tetragonal SnSb (tin antimonide) in P4/mmm by DFT-r2SCAN => unit cell volume (Z = 1) 57.83 Å³, volume per atom 28.92 Å³
tetragonal CdMgZn2Se4 in P-42m by DFT-PBE => cell volume (8 atoms) 207.1 Å³
hexagonal EuAgBi in P63mc by SevenNet-0 (machine-learned potential) => cell volume V 171.7 Å³, number of atoms in the cell 6
rhombohedral Ga2Al3N3P2 in R3m by SevenNet-0 (machine-learned potential) => unit cell volume (hexagonal axes, 30 atoms) 428.1 Å³
tetragonal HoCo2B2 in I4/mmm by DFT-PBE => unit cell volume (10 atoms) 116.7 Å³
monoclinic Ba3As2P4O16 in C2/c by DFT-r2SCAN => volume of the conventional unit cell 1504 Å³, number of formula units Z 4
orthorhombic Sr2P2O7 (strontium pyrophosphate) in Pnma by DFT-r2SCAN => conventional cell volume 634.9 Å³, number of atoms in the cell 44, volume per atom 14.43 Å³
monoclinic IrSTe in Cm by DFT-PBE => cell volume V 382.3 Å³, number of atoms in the cell 18